Nb-Zn-Al compound Nb2ZnAl3 (space group P6_3/mmc) / r2SCAN+SOC / enthalpy of formation: -0.41 eV per atom
Ag2 Ca1 Ge1 Se4 (space group I222) / HSE06 + spin-orbit coupling / ni(300 K): 2.2e+13 cm^-3 / ni(600 K): 3.3e+16 cm^-3 / ni(900 K): 5.4e+17 cm^-3
Au1 N2 Te1 (space group P-1) / r2SCAN + spin-orbit coupling (remark: The undoped crystal's own electrons and holes change the coefficient by 10 μV/K or more up to 10¹⁸ per cm³ at 600 K and up to 10¹⁹ at 900 K, and the second set's often at heavier doping and lower temperature too. Those values hang on the gap, and on giving electrons and holes the same relaxation time. r2SCAN usually makes a gap too narrow. HSE06 gives these bands a gap of 1.13 eV) / intrinsic conductivity normalised by the relaxation time τ at 600 K: 0.0053 ×10¹⁸ per Ω m s / intrinsic conductivity normalised by the relaxation time τ at 900 K: 0.11 ×10¹⁸ per Ω m s
barium acetylide (BaC2) (space group C2/c) / DFT (r2SCAN) / energy above the convex hull: 44 meV/atom / cohesive energy of the solid: 5.85 eV per atom / ρ_calc: 3.82 g cm⁻³; vs lab value: BaC2 (I4/mmm): density 3.9 g/cm³ (X-ray density)
Pd7Se4(100)/TiS3(101) interface, fit 2 / r2SCAN+rVV10 (remark: this method failed a lab check: work of separation) / ideal work of separation: 0.998 J/m^2
AlF3(01-12)/FeAs2(010) interface / r2SCAN+rVV10 / ideal work of separation: 0.842 J/m^2 / minimum atom–atom distance between film and substrate: 2.10 Å / interfacial dipole: 1.65 eV
NiCo2SiO4 (space group Cm), at 600 K / r2SCAN+U / cubic anharmonic force as a percentage of the harmonic force at classical thermal displacements: 25 / percentage of the inverse lifetime of heat-carrying phonons due to four-phonon collisions: 14 / percentage contribution of tunneling to thermal conductivity: 9
AuGaSe2 (space group P42/m), electrons / HSE06 + spin-orbit coupling / Seebeck coefficient S at T = 600 K and doping concentration 1e+18 cm⁻³: -580 μV K⁻¹ / Seebeck coefficient S at T = 600 K and doping concentration 1e+19 cm⁻³: -384 μV K⁻¹ / Seebeck coefficient S at T = 600 K and doping concentration 1e+20 cm⁻³: -206 μV K⁻¹ / Seebeck coefficient S at T = 600 K and doping concentration 1e+21 cm⁻³: -81 μV K⁻¹
Ba2CuMoO6 (space group I4/mmm) / DFT (r2SCAN) / cohesive energy of the solid: 5.45 eV per atom / ρ_calc: 6.63 g cm⁻³
tungsten dioxydichloride (WO2Cl2) (space group Pmc2_1), electrons / r2SCAN + spin-orbit coupling / Seebeck coefficient S at T = 600 K and doping concentration 1e+18 cm⁻³: -594 μV K⁻¹ / Seebeck coefficient S at T = 600 K and doping concentration 1e+19 cm⁻³: -396 μV K⁻¹ / Seebeck coefficient S at T = 600 K and doping concentration 1e+20 cm⁻³: -199 μV K⁻¹ / Seebeck coefficient S at T = 600 K and doping concentration 1e+21 cm⁻³: -51 μV K⁻¹
C18H20CuN6O8 (space group P-1) / r2SCAN+rVV10 / electron effective mass mn* (density of states): 7.4 m0 / NC (300 K): 5e+20 cm^-3 / CB1–CB2 separation within the CBM spin channel: 1.08 eV / energy separation to the opposite-spin conduction band minimum: 1.11 eV / hole effective mass mh*: 30 m0 / mdh*: 8.6 m0
Ge1 Sc2 Te4 (space group R-3m) / rVV10 / lowest zone-center optical phonon frequency (negative if imaginary): 41.36 cm^-1